DFT results

Task: estimate the r²SCAN result for Zr$_3$As$_2$P (Immm).
Answer: optical reflectivity R at 450 nm 43 %, optical reflectivity R at 550 nm 40 %, optical reflectivity R at 633 nm 41 % and optical reflectivity R at 650 nm 42 %

Task: estimate the GGA-PBEsol result for Ca$_3$As$_2$P (P$\bar{6}$2m) (under uniaxial strain of +1.5% in the [0001] direction, other dimensions fixed).
Answer: lowest q = 0 optical phonon frequency ν$_{opt}$ (minus sign if imaginary) 91.56 1/cm

Q: What does r2SCAN-L give for Bi$_2$Ir$_2$O$_7$ (Fd$\bar{3}$m) (ε$_{biax}$ = -0.75% in the (111) plane)?
A: The mean density of states in a window of roughly ±0.4 eV centred on E$_F$ is 0.353 states/eV per atom, the E$_{strain}$ is 1.666 meV atom⁻¹ and the mean in-plane stress σ$_∥$ (positive = tensile) is -2.429 GPa.

Q: What does HSE give for MnNbPt2 (P4/mmm)?
A: The lowest q = 0 optical phonon frequency ν$_{opt}$ (minus sign if imaginary) is 93.20 1/cm.

Task: estimate the vdW-DF3-opt2 result for the (010) facet of CaP$_4$ (P2$_1$/c) (t$_{film}$ = 12.9 Å).
Answer: theoretical bandgap 0.70 eV

Q: What does r2SCAN+rVV10 give for Al–La–B–Si–O–N glass (20.4 at.% Al, 9.8 at.% La, 6.8 at.% B, 5.5 at.% Si, 39.7 at.% O and 17.8 at.% N) (remark: a learned potential made the glass)?
A: The optical dielectric constant is 3.56 and the relative permittivity ε$_r$ (static) is 12.3.

Task: estimate the GGA-PBEsol result for In$_3$AlAs$_3$Sb (Pmm2) (pressurized to 0.5 GPa).
Answer: lowest q = 0 optical phonon frequency ν$_{opt}$ (minus sign if imaginary) 37.81 1/cm

Task: estimate the r²SCAN result for NbMoRhIr (Pmmm).
Answer: density of electronic states at ε$_F$ 0.74 per eV per atom

Q: What does r²SCAN give for Mg$_2$AgBi (P4/mmm)?
A: The imaginary part of the interband dielectric function at 3 eV is 8.0 and the imaginary part of the interband dielectric function at 5 eV is 2.8.

Task: estimate the r2SCAN+rVV10 result for Hf–La–O–N glass (22.9 at.% Hf, 17.2 at.% La, 36.5 at.% O and 23.4 at.% N) (remark: a learned potential made the glass).
Answer: average Born effective charge of Hf 4.49 e, average Born effective charge of La 4.22 e, average Born effective charge of N -3.27 e and average Born effective charge of O -2.72 e

Q: What does r²SCAN give for Zr$_2$NiRuBi$_2$ (I$\bar{4}$2d)?
A: The elastic constant C$_{11}$ is 222 GPa, the elastic constant C$_{12}$ is 79.9 GPa, the elastic constant C$_{13}$ is 80.0 GPa, the elastic constant C$_{33}$ is 221 GPa, the elastic constant C$_{44}$ is 54.9 GPa and the elastic constant C$_{66}$ is 54.4 GPa.

Task: estimate the r²SCAN result for CrNi9Sb2 (P4/mmm).
Answer: magnetisation μ$_{0M}$ 0.28 T and spin polarization at the Fermi level 44 %